DFT results

| Compound | Symmetry | Case | Method | Remark | Result |
|---|---|---|---|---|---|
| Mg3ZnO4 | Cm | point defect Li_Zn | r²SCAN with HSE06 band edges | further charges may be stable | zero phonon line (electron capture at charge 0) 2.79 eV; mean phonon energy (electron capture at charge 0) 60 meV; lower bound on the Huang Rhys factor (electron capture at charge 0) 17.7; classical barrier to nonradiative capture (electron capture at charge 0) 0.70 eV; emission peak if radiative (electron capture at charge 0) 1.73 eV |
| HoAsO4 | I41/amd | interstitial H | r²SCAN with HSE06 band edges | - | zero phonon line (hole capture at charge -1) 3.91 eV; relaxation energy (hole capture at charge -1) 1.42 eV; mean phonon energy (hole capture at charge -1) 56 meV; lower bound on the Huang Rhys factor (hole capture at charge -1) 25.5; classical barrier to nonradiative capture (hole capture at charge -1) 1.09 eV; emission peak if radiative (hole capture at charge -1) 2.49 eV |
| SrCuTeF | P4/nmm | point defect I_Te | r²SCAN with HSE06 band edges | - | zero phonon line (hole capture at charge -1) 1.54 eV; relaxation energy (hole capture at charge -1) 0.43 eV; mean phonon energy (hole capture at charge -1) 16 meV; lower bound on the Huang Rhys factor (hole capture at charge -1) 25.9; classical barrier to nonradiative capture (hole capture at charge -1) 0.73 eV; emission peak if radiative (hole capture at charge -1) 1.11 eV |
| BaZn3V2O8(OH)2 | R-3m | point defect Si_V | r²SCAN with HSE06 band edges | By its imaginary polar vibration the perfect crystal would distort at 0 K, and these numbers are for the undistorted form | zero phonon line (electron capture at charge 0) 3.45 eV; relaxation energy (electron capture at charge 0) 1.26 eV; mean phonon energy (electron capture at charge 0) 109 meV; classical barrier to nonradiative capture (electron capture at charge 0) 0.95 eV; emission peak if radiative (electron capture at charge 0) 2.19 eV; emission width at 300 K (electron capture at charge 0) 0.89 eV |
| tin selenohypodiphosphate (Sn2P2Se6) | P21/c | point defect O_Se, on the 4e position, fractional coordinates 0.1, 0.19, 0.94 | r²SCAN+rVV10 with HSE06 band edges | - | zero phonon line (hole capture at charge -2) 0.94 eV; relaxation energy (hole capture at charge -2) 0.62 eV; mean phonon energy (hole capture at charge -2) 23 meV; lower bound on the Huang Rhys factor (hole capture at charge -2) 27.7; classical barrier to nonradiative capture (hole capture at charge -2) 0.04 eV |
| Ti3Sn7O20 | Cmmm | point defect V_Ti, Wyckoff position 2a (0, 0, 0) | r²SCAN with HSE06 band edges | - | zero phonon line (electron capture at charge -3) 1.80 eV; relaxation energy (electron capture at charge -3) 0.83 eV; mean phonon energy (electron capture at charge -3) 67 meV; lower bound on the Huang Rhys factor (electron capture at charge -3) 12.3; classical barrier to nonradiative capture (electron capture at charge -3) 0.28 eV; emission peak if radiative (electron capture at charge -3) 0.97 eV |
| beta-RbNdMo2O8 | - | point defect V_Nd | r²SCAN with HSE06 band edges | further charges may be stable | zero phonon line (electron capture at charge -2) 2.59 eV; mean phonon energy (electron capture at charge -2) 65 meV |
| indium(III) selenide (In2Se3) | Imm2 | point defect O_Se, 4d site at (0, 0.35, 0.21) | r²SCAN+rVV10 with HSE06 band edges | - | zero phonon line (electron capture at charge +1) 0.95 eV; relaxation energy (electron capture at charge +1) 0.55 eV; mean phonon energy (electron capture at charge +1) 18 meV; lower bound on the Huang Rhys factor (electron capture at charge +1) 30.0; classical barrier to nonradiative capture (electron capture at charge +1) 0.07 eV |
| SrGeTeO6 | P312 | Cr on Te's site | r²SCAN with HSE06 band edges | further charges may be stable | zero phonon line (hole capture at charge -1) 2.60 eV; relaxation energy (hole capture at charge -1) 0.83 eV; mean phonon energy (hole capture at charge -1) 67 meV; lower bound on the Huang Rhys factor (hole capture at charge -1) 12.3; classical barrier to nonradiative capture (hole capture at charge -1) 0.94 eV; emission peak if radiative (hole capture at charge -1) 1.77 eV |
| magnesium telluromolybdate (MgMoTeO6) | P21212 | point defect H_i | r²SCAN+rVV10 with HSE06 band edges | - | zero phonon line (hole capture at charge 0) 2.78 eV; relaxation energy (hole capture at charge 0) 1.09 eV; mean phonon energy (hole capture at charge 0) 73 meV; lower bound on the Huang Rhys factor (hole capture at charge 0) 14.9; classical barrier to nonradiative capture (hole capture at charge 0) 0.65 eV; emission peak if radiative (hole capture at charge 0) 1.69 eV |
| CuGaOS | P21/c | point defect Ga_Cu | r²SCAN with HSE06 band edges | further charges may be stable | zero phonon line (hole capture at charge +1) 0.84 eV; relaxation energy (hole capture at charge +1) 0.45 eV; mean phonon energy (hole capture at charge +1) 29 meV; lower bound on the Huang Rhys factor (hole capture at charge +1) 15.4; classical barrier to nonradiative capture (hole capture at charge +1) 0.08 eV; emission peak if radiative (hole capture at charge +1) 0.39 eV |
| Ba2CaF6 | Immm | point defect Nd_Ca | r²SCAN with HSE06 band edges | further charges may be stable | zero phonon line (hole capture at charge 0) 7.68 eV; relaxation energy (hole capture at charge 0) 1.53 eV; mean phonon energy (hole capture at charge 0) 36 meV; lower bound on the Huang Rhys factor (hole capture at charge 0) 42.8; classical barrier to nonradiative capture (hole capture at charge 0) 6.16 eV; emission peak if radiative (hole capture at charge 0) 6.15 eV |
| Pb2NbO2(SeO3)2Cl | P21 | point defect Pb_Nb | r²SCAN with HSE06 band edges | further charges may be stable | zero phonon line (electron capture at charge 0) 2.54 eV; relaxation energy (electron capture at charge 0) 1.05 eV; mean phonon energy (electron capture at charge 0) 44 meV; lower bound on the Huang Rhys factor (electron capture at charge 0) 23.7; classical barrier to nonradiative capture (electron capture at charge 0) 0.54 eV; emission peak if radiative (electron capture at charge 0) 1.50 eV |
| Rb2ThF6 | P-62m | point defect La_Th | r²SCAN with HSE06 band edges | - | zero phonon line (electron capture at charge 0) 7.30 eV; relaxation energy (electron capture at charge 0) 1.97 eV; mean phonon energy (electron capture at charge 0) 31 meV; lower bound on the Huang Rhys factor (electron capture at charge 0) 63.4; classical barrier to nonradiative capture (electron capture at charge 0) 3.61 eV; emission peak if radiative (electron capture at charge 0) 5.33 eV |
| CdAlAsSe | R3m | point defect V_Al | r²SCAN+rVV10 with HSE06 band edges | further charges may be stable | zero phonon line (hole capture at charge -1) 1.01 eV; relaxation energy (hole capture at charge -1) 0.46 eV; emission peak if radiative (hole capture at charge -1) 0.55 eV; emission width at 300 K (hole capture at charge -1) 0.37 eV |
| Na2MgSi5O12 pyroxene | - | point defect Mg_Si, 2f site at (0.5, 0.85, 0.25) | r²SCAN with HSE06 band edges | further charges may be stable | zero phonon line (electron capture at charge -1) 4.53 eV; relaxation energy (electron capture at charge -1) 1.78 eV; mean phonon energy (electron capture at charge -1) 76 meV; lower bound on the Huang Rhys factor (electron capture at charge -1) 23.4; classical barrier to nonradiative capture (electron capture at charge -1) 1.06 eV; emission peak if radiative (electron capture at charge -1) 2.75 eV |